CeOsIr in Imma by r²SCAN => volume of the conventional unit cell 218.9 Å³, number of formula units Z 4